We ran r2SCAN meta-GGA on V2NbNi (No. 123) (remark: without LO-TO splitting) and found that its top zone-centre optical mode is 255 cm⁻¹. When BaScAlTe4 (No. 82) is calculated with r²SCAN+rVV10, the bulk modulus B is 23 GPa. When MnPd7 (No. 225) is calculated with r2SCAN meta-GGA, the phonon free energy at 50 K is 27 meV atom⁻¹, the phonon free energy at 100 K is 22 meV atom⁻¹, the phonon free energy at 200 K is 2 meV atom⁻¹, the phonon free energy at 298 K is -30 meV atom⁻¹, the phonon free energy at 600 K is -172 meV atom⁻¹ and the phonon free energy at 1000 K is -419 meV atom⁻¹. We ran HSE06 hybrid DFT on C11H18Cl3N3O3 (No. 7) and found that its computed bandgap energy is 5.75 eV. We ran r2SCAN meta-GGA on Ca3Ce2ThN6 (C2/m) and found that its m_h* (∥ b) is 2.1 mₑ, its hole effective mass at 11° from the c* axis is 3.4 mₑ and its hole effective mass at 11° from the a axis is 8.6 mₑ. When Li3N (P6/mmm) (+2% biaxial strain in the (0001) plane, other dimensions held) is calculated with r²SCAN+D4, the total energy per atom referenced to zero strain is 4.257 meV atom⁻¹ and the average in-plane normal stress (+ tensile, − compressive) is 3.000 GPa. We ran HSE06 hybrid DFT on LiCdTiNbO6 (No. 7) and found that its volume per atom is 11.0 Å³/atom. We ran r²SCAN+rVV10 on Ba2Sb2O7(100) surface (No. 74) and found that its surface energy per unit area is 1.76 J/m^2. We ran r2SCAN meta-GGA on CuSiP2 (I-42d) and found that its plasma energy ħω_p is 3.89 eV, its root mean square (RMS) electron velocity on the Fermi surface is 4.08 ×10⁵ m/s, its λ × ρ_0 is 15.2 ×10⁻¹⁶ Ω m², its minimum plasma frequency is 3.77 eV, its maximum plasma energy ħω_p is 4.13 eV and its electrical resistivity times electron mean free path (ρ·λ) for transport along the best axis is 14.4 ×10⁻¹⁶ Ω m². We ran r²SCAN+rVV10 with HSE06 band edges on monolayer Sb2Te3 on Au(100) (remark: this method failed a lab check: a barrier's change between two contacts, against spectra) and found that its electron barrier height is -0.092 eV and its hole barrier height is 0.826 eV. We ran r2SCAN meta-GGA on Ca2MgPt2Al3 (Cm) and found that its lightness (L*) is 76, its color coordinate a* is 8, its CIE 1976 b* coordinate is 5 and its C* (CIELAB color) is 9. We ran r2SCAN meta-GGA on Sr2AlOsO6 (No. 225) and found that its Curie–Weiss temperature is -529 K. When AcN (R3m) is calculated with optB86b-vdW, the formation energy is -1.26 eV per atom. When SrPtO3 (No. 182) is calculated with G0W0+BSE, the E_opt (first bright exciton) is 3.649 eV. We ran r2SCAN meta-GGA on Hf4RhPd (No. 65) and found that its ρλ along the worst axis is 13.1 ×10⁻¹⁶ Ω m². When Ba3SmInS6 (R-3c) is calculated with r²SCAN+rVV10 (remark: 4f levels left out), the energy above hull (E_hull) is 0.0 meV atom⁻¹ and the mass density is 4.90 g/cm3. When amorphous La2O3-ZrO2 (molar ratio 61.3:38.7) is calculated with r²SCAN+rVV10 (remark: a learned potential made the glass), the ρ is 6.030 g/cm3, the modulus of elasticity is 85.928 GPa, the mean coordination of the cations is 6.460, the average bond length is 2.393 Å and the E_form is -3.691 eV per atom. We ran r²SCAN+rVV10 on the (111) surface of inverse perovskite Ba3PbO (Pm-3m) (ending in O over Ba3Pb and, on the other side, ending in Ba3Pb over O) and found that its mean surface excess energy per unit area is 0.86 J/m^2 and its directionally averaged mean tensile surface stress f is 0.1 N/m. When V4Zn5 (No. 139) is calculated with r2SCAN meta-GGA, the maximum phonon frequency is 306 cm⁻¹, the mean vibrational frequency is 182 cm⁻¹, the Θ_D from the first moment of the phonon DOS is 349 K, the widest gap in the phonon density of states is 0 cm⁻¹, the energy of zero-point lattice vibrations is 33.8 meV atom⁻¹ and the c_V(298 K) is 0.394 J g⁻¹ K⁻¹. When AgPd2Te2 (No. 12) is calculated with r2SCAN meta-GGA, the energy width ΔE of the hyperbolic window is 0.00 eV and the mean imaginary part of the interband dielectric function from 800 to 2500 nm is 30. When V2Ru3 (No. 139) is calculated with r2SCAN meta-GGA, the ε_1 at 633 nm is 11 and the imaginary part of the dielectric constant at a wavelength of 633 nm is 53. When Cs3CaF7 (No. 8) is calculated with r2SCAN meta-GGA, the formation energy is -2.73 eV per atom. When amorphous Zr58Hf27La15 oxynitride with 28% N is calculated with r²SCAN+rVV10 (remark: a learned potential made the glass), the isochoric specific heat capacity from harmonic phonons at 100 K is 0.147 J g⁻¹ K⁻¹, the isochoric specific heat capacity from harmonic phonons at 150 K is 0.221 J g⁻¹ K⁻¹, the isochoric specific heat capacity from harmonic phonons at 200 K is 0.278 J g⁻¹ K⁻¹, the isochoric specific heat capacity from harmonic phonons at 250 K is 0.319 J g⁻¹ K⁻¹, the isochoric specific heat capacity from harmonic phonons at 300 K is 0.349 J g⁻¹ K⁻¹ and the isochoric specific heat capacity from harmonic phonons at 400 K is 0.387 J g⁻¹ K⁻¹. We ran r²SCAN+rVV10 on Ia-3 Dy2O3(110) on Fm-3m Cs2PbCl6(110) and found that its interface separation energy is 0.373 J/m^2, its shortest interatomic distance across the interface is 2.73 Å and its interface dipole (ID) is -1.03 eV. When Ta5MoMn4 (P4/mmm) is calculated with r2SCAN meta-GGA, the ε_1 at 633 nm is 15 and the imaginary part of the dielectric constant at a wavelength of 633 nm is 36. When β-K3AlF6 (No. 87) is calculated with r²SCAN-L, the formation energy is -3.29 eV per atom. In the lab, K3AlF6 (tetragonal, I41/a) shows a formation enthalpy of -3326.3 kJ/mol (298 K). We ran HSE06 with spin–orbit coupling on holes in Sr2Sn(Se4)(OH)6·6H2O (P-1) and found that its maximum PF/τ at 300 K is 8.3 ×10¹⁰ W/(m K² s), its maximum PF/τ at 600 K is 14 ×10¹⁰ W/(m K² s) and its maximum PF/τ at 900 K is 15 ×10¹⁰ W/(m K² s). We ran r²SCAN+rVV10 shifted to the HSE06 gap on BaCa2SbP (No. 99) and found that its computed absorption threshold measured from the band-gap energy is 0.13 eV, its direct optical absorption onset E_onset at 10 μm⁻¹ is 2.57 eV, its direct contribution to the absorption coefficient at 589 nm is 0.00 per μm and its η_max of an ideal 0.5 μm thick solar cell (direct transitions only) is 15.0 %. We ran r2SCAN meta-GGA on BiFeO (C2/m) and found that its site magnetic moment (max.) is 3.27 Bohr magnetons, its μ_0M_s is 0.00 T, its unsigned degree of spin polarisation at E_F is 0.00 % and its energy by which FM order is favored over the best competing order is -93 meV per magnetic atom. We ran r2SCAN meta-GGA on Sc5SiS5 (No. 12) and found that its volume per atom is 19.8 Å³/atom. We ran r2SCAN meta-GGA on Ca2Ni4InSn3 (P-4m2) and found that its number of electrons in occupied 5s states per Sn atom is 1.5, its occupied Sn 5s band centre relative to E_F is -7.74 eV, its number of electrons in occupied 5p states per Sn atom is 3.2 and its occupied Sn 5p band centre relative to E_F is -2.92 eV. When Ni2AuIn (I-4m2) is calculated with r2SCAN meta-GGA, the electric field gradient (EFG) V_zz at indium nuclei is -0.71 ×10²¹ V/m², the In quadrupolar asymmetry parameter η_Q is 0.00, the unsigned quadrupole coupling constant (QCC) of In is 13.2 MHz and the highest NQR transition frequency for In is 2.20 MHz.